DFT results

Sr2Pt4Ge3As in P-4m2 / r2SCAN meta-GGA / reflectance at 450 nm 44 % / reflectance at 550 nm 54 % / reflectance at 633 nm 63 % / reflectance at 650 nm 64 %
Rh2HfIn in P4/mmm / r2SCAN meta-GGA / reflectance at 450 nm 39 % / reflectance at 550 nm 47 % / reflectance at 633 nm 47 % / reflectance at 650 nm 47 %
Ni2B in Fddd, no. 70 / r2SCAN meta-GGA / reflectance at 450 nm 52 % / reflectance at 550 nm 58 % / reflectance at 633 nm 57 % / reflectance at 650 nm 57 %
La8SnBi4Te3 in R-3m / r2SCAN+rVV10 / reflectance at 450 nm 36 % / reflectance at 550 nm 35 % / reflectance at 633 nm 35 % / reflectance at 650 nm 34 %